YbAl3B4O12 in R32, neutral Al vacancy, 40-atom cell / GGA-PBEsol (remark: 4f levels left out; 4f moments left out) / total magnetic moment per cell 3 Bohr magnetons / maximum spin magnetic moment on a single atom 0.317 Bohr magnetons
ReNd$_{3}$O$_{7}$ (110) surface in Cmcm, orthorhombic, top layer 2 O, then O, from the bulk band edges / HSE (remark: 4f levels left out) / surface ionization energy 4.93 eV
LaZnInS3 in Pnma / r²SCAN / La 5d electron count per atom (filled states) 1.7 / La 4f electron count per atom (filled states) 0.2 / mean energy of the filled lanthanum 4f states measured from the valence band edge -2.03 eV / Zn 3d electron count per atom (filled states) 10 / mean energy of the filled zinc 3d states measured from the valence band edge -7.09 eV / In 5s electron count per atom (filled states) 1.9
CuZrGeSb in P4/nmm, tetragonal, 121Sb Mössbauer resonance / r²SCAN / isomer shift at Sb nuclei (InSb standard) 1.88 mm/s / signed quadrupole coupling constant (QCC) of Sb -5.64 mm/s / EFG V$_{zz}$ (Sb) 12.9 ×10²¹ V/m² / Sb quadrupolar asymmetry parameter η$_{Q}$ 0.00
GaCo$_{4}$ in I4/m, tetragonal / r²SCAN / magnetic moment per atom 1.34 μB per atom
CeK$_{2}$CsBr$_{8}$ in P2/m, monoclinic / r2SCAN+rVV10 / Br 4p electron count per atom (filled states) 5.4 / normalized first moment of the occupied Br 4p projected density of states about E$_{F}$ -2.47 eV
LiGeSe$_{2}$ in P$\bar{1}$, triclinic, $\mathrm{V_{Ge}}$ defect, site 2i at 0.07 0.62 0.95 / HSE (remark: further charges may be stable) / double donor level (2+/+) above E$_{v}$ 0.44 eV / double donor level (2+/+) below E$_{c}$ 1.62 eV / donor level (+/0) above E$_{v}$ 0.57 eV / donor ionization energy (+/0) 1.49 eV / transition level (0/2−) above E$_{v}$ 1.34 eV / transition level (0/2−) below E$_{c}$ 0.72 eV
Cd3Te2S in P3m1 / r²SCAN / theoretical density 5.45 g cm⁻³ / energy above the convex hull of competing phases 46 meV per atom / cohesive energy per atom 2.38 eV/atom
Ru$_{5}$Zr$_{2}$GeB$_{2}$ in P4/mbm, tetragonal / r²SCAN / worst-axis ρ$_{0λ}$ 35.4 ×10⁻¹⁶ Ω m²
Ca$_{3}$SiN$_{3}$F (021) surface in C2/c, monoclinic, top layer a half layer of Ca$_{2}$N$_{2}$, then Ca / r²SCAN / filled surface-state level above E$_{v}$ 0.20 eV / energy of the lowest unoccupied surface state below the CBM 1.28 eV / mean tensile surface stress (τ$_{11}$ + τ$_{22}$)/2 0.5 N/m
Ga$_{4}$HgAs$_{4}$S in R3m, rhombohedral / HLE17 / electron effective mass 0.04 mₑ
InZrY$_{2}$ in P4/mmm, tetragonal / r²SCAN / plasma frequency 3.02 eV / rms Fermi velocity ⟨v_F²⟩^(1/2) 3.82 ×10⁵ m/s / resistivity–mean free path product (ρλ) 21.6 ×10⁻¹⁶ Ω m² / ω$_{p}$,min 2.16 eV / ħω_p (max) 3.38 eV / best-axis ρλ 17.8 ×10⁻¹⁶ Ω m²
In$_{2}$Pd$_{2}$Y in P4/nmm, tetragonal / r²SCAN / formation energy per atom -0.67 eV/atom
La8Rh5Pd in I-4 / r²SCAN / Pd 4d electron count per atom (filled states) 9.2 / normalized first moment of the occupied Pd 4d projected density of states about E$_{F}$ -3.44 eV
Sn$_{5}$Te$_{6}$ in R$\bar{3}$m, rhombohedral / r2SCAN+rVV10 / area-normalized exfoliation energy 21.3 meV/Å^2 / layer exfoliation energy (ΔE$_{exf}$) 32 meV per atom / Fermi-level DOS of the isolated layer 0.36 per eV per atom / single-layer work function Φ 5.03 eV / layer thickness d (between outermost atomic centres) 18.52 angstrom
Ti$_{3}$SiN in Cmcm, orthorhombic / r²SCAN / R at λ = 450 nm 45 % / R at λ = 550 nm 48 % / R at λ = 633 nm 52 % / R at λ = 650 nm 53 %
TiSnSe$_{4}$ in P$\bar{4}$2c, tetragonal / revTPSS / calculated band gap 0.00 eV
Cr$_{4}$CN in I$\bar{4}$m2, tetragonal / r²SCAN / theoretical density 6.733 g cm⁻³ / average nearest-neighbor distance 1.905 angstrom / unit-cell parameter a 3.928 angstrom / c-axis lattice parameter 7.479 angstrom / Cr-site bond length averaged over the 3 nearest neighbours 1.945 angstrom
tetragonal arsenic pentoxide, $\mathrm{S_{O}}$ defect, site 8b at 0.02 0.76 0.67 / r2SCAN with HSE06 band edges / no-phonon line energy for electron trapping by the defect in charge state +1 2.41 eV / average phonon energy for electron capture in charge state +1 68 meV / luminescence band maximum for radiative capture of an electron by the defect with charge +1 1.52 eV / emission FWHM at 300 K for electron capture in charge state +1 0.62 eV
Al$_{2}$InLi$_{3}$S$_{6}$ in I$\bar{4}$, tetragonal / PET-MAD-S 1.6 (machine-learned potential) (remark: without LO-TO splitting) / highest phonon wavenumber at q = 0 (without LO–TO splitting) 486 cm-1
Y$_{5}$P$_{4}$O in I4, tetragonal / r²SCAN / bare Drude plasma energy 3.15 eV / minimum unscreened plasma energy over polarizations 2.90 eV / lowest plasmon energy ħω_pl 1.15 eV / width of the transparent window on the high-energy side of the plasmon 0.47 eV / α$_{s}$ (opaque sample) 65 % / visible light transmittance of a 10 nm film 47 %
Fe$_{5}$Mn$_{3}$ in Pmm2, orthorhombic / r²SCAN / ⟨V$_{Bader}$⟩(Mn) 12.4 Å3 / ⟨V$_{Bader}$⟩(Fe) 12.3 Å3
cesium auride oxide in Pm$\bar{3}$m, cubic / BLYP+D3(BJ) / formation energy per atom -0.96 eV/atom
TiMg$_{3}$SrN$_{4}$ in I4$_{1}$/a, tetragonal, $\mathrm{Al_{Ti}}$ defect / r2SCAN with HSE06 band edges (remark: further charges may be stable) / emission FWHM at 300 K for electron capture in charge state 0 0.44 eV